When electron carriers in low kalsilite (AlKSiO4) is calculated with HSE06 + SOC, the Seebeck coefficient at room temperature and a carrier concentration of 1e+18 cm⁻³ is -402 μV K⁻¹, the Seebeck coefficient at room temperature and a carrier concentration of 1e+19 cm⁻³ is -211 μV K⁻¹ and the Seebeck coefficient at room temperature and a carrier concentration of 1e+20 cm⁻³ is -68 μV K⁻¹.